First-principles data

DFT-r2SCAN predicts that Nb9Co4Ge (I4/mcm) has a net spin moment of 0.0 μB/atom.
DFT-PBEsol predicts that CoO6PbRu (P312, No. 149) (at 8 GPa) has a net spin moment of 0.1 μB/atom.
r2SCAN+rVV10 gives Ag2MgSe4Si (Pc, No. 7) a net spin moment of 0.0 μB/atom.
DFT-r2SCAN gives ordered BaIn0.75Al0.25 (Pmm2, No. 25) a net spin moment of 0.0 μB/atom.
r2SCAN+rVV10 gives CuLa4OP4 (Cm, No. 8) a net spin moment of 0.0 μB/atom.
DFT-r2SCAN predicts that CoFePt2 (P4/mmm, No. 123) has a net spin moment of 1.5 μB/atom.
DFT-r2SCAN gives Na5Co2S5 (I4mm) a net spin moment of 0.0 μB/atom.
r2SCAN+rVV10 predicts that BaTl8 (I4/mmm) has a net spin moment of 0.0 μB/atom.
DFT-r2SCAN gives Co3Pd (P63/mmc) a net spin moment of 1.5 μB/atom.
DFT-r2SCAN gives NiSc2Si2 (C2/m, No. 12) a net spin moment of 0.1 μB/atom.
r2SCAN+U gives CaCeCl6In (P-31c, No. 163) a net spin moment of 0.1 μB/atom.
TM predicts that Ni2Si2V (I4/mmm, No. 139) has a net spin moment of 0.2 μB/atom.
DFT-r2SCAN predicts that ordered Zr0.5Ti0.5Cr2 (P-3m1, No. 164) has a net spin moment of 0.0 μB/atom.
DFT-r2SCAN predicts that AlSc3Zn3 (Imm2, No. 44) has a net spin moment of 0.1 μB/atom.
r2SCAN+U+rVV10 predicts that MnNbOF5·4H2O (P2_1, No. 4) has a net spin moment of 0.0 μB/atom.
DFT-r2SCAN gives NaCa3Al9Te16 (P1) a net spin moment of 0.0 μB/atom.
r2SCAN+U predicts that MnP3O9 (P-1) has a net spin moment of 0.0 μB/atom.
r2SCAN+U predicts that Li6Mn5O10 (Cm, No. 8) has a net spin moment of 0.0 μB/atom.
DFT-PBEsol gives a thin (100)-oriented layer of Ir3Ni (approx. thickness 8 Å, Pt instead of the outermost Ir) a net spin moment of 0.1 μB/atom.
DFT-r2SCAN gives CoMoPt2 (Pmmn, No. 59) a net spin moment of 0.0 μB/atom.
DFT-r2SCAN predicts that GaIrSc (Cmcm, No. 63) has a net spin moment of 0.0 μB/atom.
DFT-r2SCAN predicts that AsRbReTe7W5 (P1, No. 1) has a net spin moment of 0.0 μB/atom.
HISS gives Co3Ni2Pd (P-6m2, No. 187) (-0.5% biaxial strain parallel to (11-20)) (remark: doubtful: the run may have ended in a false, metastable or unconverged electronic or spin state) a net spin moment of 1.3 μB/atom.
DFT-r2SCAN predicts that MnNiPtV (Pmmm, No. 47) has a net spin moment of 0.5 μB/atom.